DFT results

Compound & Symmetry & Functional & Remark & net spin moment [μ_B/atom] \\
\hline
Sm$_2$O$_2$Te & I4/mmm & r2SCAN+rVV10 & 4f moments left out & 0.00 \\